Computed values

formula  symmetry  theory  result
ordered Cd0.8Zn0.2S  Cm  DFT (PBEsol)  cell volume V (20 atoms) 468.3 Å³
Al8P3As4Sb  Pm  AM05  cell volume V (16 atoms) 364.0 Å³